First-principles data

According to DFT (r2SCAN), orthorhombic Ta<sub>6</sub>Nb<sub>5</sub>Sb [Immm] has a plasma energy ħω_p of 3.07 eV, a v<sub>F</sub>,rms of 2.47 ×10⁵ m/s, a ρ<sub>0</sub> × λ of 14.2 ×10⁻¹⁶ Ω m², a minimum plasma frequency of 2.94 eV, a largest principal plasma frequency of 3.15 eV and a ρλ along the most favorable axis of 14.0 ×10⁻¹⁶ Ω m². At the DFT (r2SCAN) level, monoclinic Pd<sub>8</sub>PtIn<sub>2</sub> [C2/m] shows a plasma energy ħω_p of 4.01 eV, a v<sub>F</sub>,rms of 3.86 ×10⁵ m/s, a ρ<sub>0</sub> × λ of 13.6 ×10⁻¹⁶ Ω m², a minimum plasma frequency of 3.43 eV, a largest principal plasma frequency of 4.30 eV and a ρλ along the most favorable axis of 11.5 ×10⁻¹⁶ Ω m². According to r²SCAN+rVV10, C21H48N3NaZn [P1] has a hole effective mass along [01−1] of 1.1 m0. According to DFT-PBEsol, Ag2CuS2 [P21/c] (at 16 GPa) has a d<sub>max</sub> from Cu to its first coordination shell of 2.255 Å and a relative volume change of -17.38 %. According to hybrid DFT (HSE06), tetragonal K<sub>11</sub>LiMn<sub>4</sub>O<sub>16</sub> [I-42m] has a computed smallest valence-to-conduction band separation at the same k-point of 3.82 eV. At the hybrid DFT (HSE06) level, the random-alloy phase of Bi<sub>1.429</sub>Sb<sub>2.571</sub>GeTe<sub>7</sub> [P-3m1] shows a computed E<sub>g</sub> bowing factor of -0.04 eV. At the evGW0 level, B3 AlP (structure relaxed at the r²SCAN level) shows a computed VBM–CBM gap of 2.82 eV. Experiment gives AlP (F-43m) a band gap of 2.42 eV (298 K). At the r²SCAN+D3(BJ) level, 4H-SnS<sub>2</sub> (uniaxial strain ∥ [11-20]: -2%) shows an E<sub>onset</sub> (α = 10 μm⁻¹) of 2.857 eV, a reflectance at 589 nm of 25.26 %, a refractive index at 589 nm of 3.021, an extinction coefficient k at 589 nm of 0.022, a refractive index at 193 nm of 2.560 and an extinction coefficient k at 193 nm of 2.409. Experiment gives unstrained SnS2 (CdI2 type, P-3m1) a refractive index of 2.72 (single crystal, at 2100 nm, in the basal plane, 300 K, reflectivity). At the DFT (r2SCAN) level, orthorhombic Ba<sub>3</sub>Zn<sub>4</sub>Sn<sub>4</sub> [Immm] shows a computed band gap including spin-orbit coupling of 0.00 eV. At the r²SCAN+rVV10 shifted to the HSE06 gap level, Ca2P2S6 [C2/m] shows a refractive index in the long-wavelength limit of 2.17, an optical dielectric constant of 4.71, a refractive index at 589 nm of 2.25, a long-wavelength Δn of 0.169, a Δn at 589 nm of 0.189 and an Abbe number of 20. At the r²SCAN+rVV10 level, linarite (PbCu(SO<sub>4</sub>)(OH)<sub>2</sub>) shows an elastic stiffness C44 of 20.8 GPa, an elastic stiffness C55 of 20.4 GPa, an elastic stiffness C66 of 8.4 GPa, an elastic stiffness C15 of -0.6 GPa, an elastic stiffness C25 of 6.8 GPa and an elastic stiffness C35 of 6.8 GPa. At the r²SCAN and r²SCAN+rVV10 level, monoclinic Ba<sub>2</sub>Zr<sub>3</sub>S<sub>8</sub> [C2/m] shows an optical dielectric constant of 5.92, an ε<sub>0</sub> − ε<sub>∞</sub> of 14.4, a refractive index of 2.43, a birefringence δ of 0.316, a normal-incidence reflectance below the band gap of 0.174 and an electronic polarizability volume of 52.8 Å³ per formula unit. According to hybrid DFT (HSE06), CuCd3Cl8 [C2/m] has a max abs(m) in Cu atomic spheres of 0.70 Bohr magnetons. According to hybrid DFT (HSE06), tetragonal LaRhNiP<sub>2</sub> [I-4m2] has a D(E) averaged from about 0.2 eV below to about 0.2 eV above E<sub>F</sub> of 0.455 states/eV per atom, an isotropic shear modulus μ (Hill approximation) of 69.58 GPa, a Young's modulus E in the Hill approximation of 180.0 GPa, a second-order elastic constant C<sub>11</sub> of 237.4 GPa, a second-order elastic constant C<sub>12</sub> of 91.90 GPa and a second-order elastic constant C<sub>13</sub> of 105.5 GPa. According to DFT (r2SCAN), triclinic In<sub>4</sub>Sn<sub>3</sub>O<sub>12</sub> [P1] (remark: signs depend on the cell's orientation) has a frequency-doubling coefficient d<sub>23</sub> of -0.14 pm/V, a frequency-doubling coefficient d<sub>32</sub> of -0.13 pm/V, a frequency-doubling coefficient d<sub>11</sub> of -0.08 pm/V and a frequency-doubling coefficient d<sub>13</sub> of -0.06 pm/V. According to DFT (r2SCAN), monoclinic WP<sub>2</sub> [C2/m] (uniaxial strain ∥ [100]: +3%) has a D(E) averaged from about 0.2 eV below to about 0.2 eV above E<sub>F</sub> of 0.292 states/eV per atom, a strain energy of 14.99 meV/atom and an applied uniaxial stress (σ > 0 for tension) of 10.51 GPa. At the r²SCAN+rVV10 level, monoclinic NiAuTe [Cc] shows a crystallographic density D<sub>x</sub> of 11.43 g/cc, a decomposition energy ΔE<sub>d</sub> (compound minus competing phases) of 43 meV/atom, a cohesive energy (E<sub>coh</sub>) of 3.84 eV atom⁻¹ and a DOS at E<sub>F</sub> of 0.44 per eV per atom. At the r²SCAN with HSE06 band edges level, a zinc-site vacancy (V<sub>Zn</sub>) in cubic ZnSc<sub>2</sub>O<sub>4</sub> [Fd-3m] (under the most favorable growth conditions for the defect) shows a formation energy at the VBM for charge state +4 of 2.57 eV, a formation energy at the VBM for charge state +3 of 2.88 eV, a formation energy at the VBM for charge state +2 of 3.35 eV, a formation energy at the VBM for charge state -1 of 5.97 eV and a formation energy at the VBM for charge state -2 of 7.02 eV. According to r²SCAN+rVV10, monoclinic Cs<sub>4</sub>SnO<sub>4</sub> [P2<sub>1</sub>/c] has a K<sub>0</sub> of 29 GPa. According to DFT (r2SCAN), orthorhombic Sr<sub>4</sub>RhCu<sub>3</sub> [Pmm2] has an elastic stiffness C44 of 20.7 GPa, an elastic stiffness C55 of 19.5 GPa and an elastic stiffness C66 of 18.6 GPa. According to hybrid DFT (HSE06), trigonal HfTiO [P3m1] has a min. optical phonon freq. at Γ (imag. as negative) of 146.3 cm^-1. According to r²SCAN+rVV10, a Fd-3m Ge(100)/Pm-3m KMgF<sub>3</sub>(100) junction has an ideal work of separation (W<sub>sep</sub>) of 0.48 J m⁻², a shortest interatomic distance across the interface of 2.59 Å and an interfacial dipole of 0.76 eV. At the DFT (r2SCAN) level, rhombohedral Y<sub>6</sub>MoO<sub>12</sub> [R-3] shows an optical dielectric constant of 4.46, an ε<sub>0</sub> − ε<sub>∞</sub> of 23.1, a refractive index of 2.11, a birefringence δ of 0.057, a normal-incidence reflectance below the band gap of 0.128 and an electronic polarizability volume of 32.7 Å³ per formula unit. At the DFT (r2SCAN) level, Ag3PdGaO4 [P2/m] shows a total magnetic moment per atom of 0.00 μ_B/atom.